Computed values

| Formula | Symmetry | Case | observed | Method | Result |
|---|---|---|---|---|---|
| Zr$_2$TiGa$_2$ | #127 | - | - | PBEsol+DMFT | electronic heat capacity coefficient γ 26.535 mJ/(mol K²) |
| ZrGaSi | #63 | - | - | r2SCAN, harmonic | ratio of the lowest phonon gap's upper edge to its lower (1 if there is no gap) by r2SCAN 1.03; zero-point energy by r2SCAN 38.1 meV per atom; vibrational entropy at 298 K by r2SCAN 87.6 J/(mol K) |
| Ti$_2$RhIr | #63 | - | - | r2SCAN meta-GGA | energy above hull 0.0 meV/atom; cohesive energy 6.38 eV/atom; states at Fermi level 0.42 per eV per atom; unenhanced Sommerfeld coefficient 3.92 mJ/(mol K²); density 10.64 g/cm³; formation energy with spin-orbit coupling -0.891 eV/atom |
| Ca2Au3Ga4Bi | P-4m2 | - | - | r2SCAN meta-GGA | energy above hull 82 meV/atom; cohesive energy 3.30 eV/atom; states at Fermi level 0.31 per eV per atom; unenhanced Sommerfeld coefficient 7.3 mJ/(mol K²); density 8.84 g/cm³; formation energy with spin-orbit coupling -0.497 eV/atom |
| (001) NiAu surface | #129 | 13.9 Å thin film | - | PBEsol+DMFT | electronic heat capacity coefficient γ 20.92 mJ/(mol K²) |
| Na2HPO4·H2O | P-1 | - | - | r2SCAN meta-GGA | vibrational entropy (50 K) 12 J/(mol K); vibrational entropy (100 K) 48 J/(mol K); vibrational entropy (200 K) 120 J/(mol K); vibrational entropy (298 K) 178 J/(mol K); vibrational entropy (600 K) 310 J/(mol K); vibrational entropy (1000 K) 426 J/(mol K) |
| TaNbSe$_3$ | #40 | - | - | r2SCAN+rVV10 | energy above hull 81 meV/atom; cohesive energy 5.53 eV/atom; states at Fermi level 0.23 per eV per atom; unenhanced Sommerfeld coefficient 2.65 mJ/(mol K²); density 7.90 g/cm³; formation energy with spin-orbit coupling -0.881 eV/atom |
| Sc4Co2NiGa | R-3m | - | - | r2SCAN meta-GGA | energy above hull 18 meV/atom; cohesive energy 4.58 eV/atom; states at Fermi level 0.39 per eV per atom; unenhanced Sommerfeld coefficient 7.44 mJ/(mol K²); density 5.35 g/cm³ |
| LiInW$_2$O$_8$ | #15 | - | - | r2SCAN meta-GGA | vibrational entropy (50 K) 16 J/(mol K); vibrational entropy (100 K) 56 J/(mol K); vibrational entropy (200 K) 148 J/(mol K); vibrational entropy (298 K) 227 J/(mol K); vibrational entropy (600 K) 401 J/(mol K); vibrational entropy (1000 K) 545 J/(mol K) |
| Rh$_3$Ir | #139 | - | - | PBEsol+DMFT | electronic heat capacity coefficient γ 12.396 mJ/(mol K²) |
| rock-salt TiN | - | - | linear thermal expansion coefficient = 9.35 10⁻⁶/K (298 to 1373 K), bulk modulus = 318 GPa (rock-salt), heat capacity = 8.86 cal/(mol K) (298.15 K, low-temperature calorimetry) | first-order quasi-harmonic phonons in HSE06 (with r2SCAN's k-mesh correction) | mean linear thermal expansion at 300 K by HSE06 6.9 10⁻⁶/K; mean linear thermal expansion from 300 to 1000 K by HSE06 8.5 10⁻⁶/K; mean Grüneisen parameter at 300 K by HSE06 1.91; thermal pressure coefficient at 300 K by HSE06 6.25 MPa/K; Reuss bulk modulus at 300 K by HSE06 300.3 GPa; heat capacity at constant pressure at 300 K by HSE06 37.4 J/(mol K) |
| MnPtSb$_6$ | #12 | - | - | r2SCAN+rVV10 | energy above hull 57 meV/atom; cohesive energy 3.50 eV/atom; states at Fermi level 0.39 per eV per atom; unenhanced Sommerfeld coefficient 7.28 mJ/(mol K²); density 7.81 g/cm³; formation energy with spin-orbit coupling -0.193 eV/atom |
| Hf$_2$TiN$_2$ | #12 | - | - | r2SCAN meta-GGA | energy above hull 28 meV/atom; cohesive energy 7.01 eV/atom; states at Fermi level 0.37 per eV per atom; unenhanced Sommerfeld coefficient 4.40 mJ/(mol K²); density 11.04 g/cm³; formation energy with spin-orbit coupling -1.611 eV/atom |
| FeCo$_6$ | #12 | - | - | r2SCAN meta-GGA | energy above hull 6 meV/atom; cohesive energy 4.77 eV/atom; states at Fermi level 0.86 per eV per atom; unenhanced Sommerfeld coefficient 14.14 mJ/(mol K²); density 8.76 g/cm³ |
| IrCuO4 | I41md | - | - | PBEsol+DMFT | electronic heat capacity coefficient γ 6.342 mJ/(mol K²) |
| Y$_2$Pd$_6$Si | #166 | - | - | r2SCAN meta-GGA | energy above hull 22 meV/atom; cohesive energy 5.09 eV/atom; states at Fermi level 0.31 per eV per atom; unenhanced Sommerfeld coefficient 6.66 mJ/(mol K²); density 8.93 g/cm³ |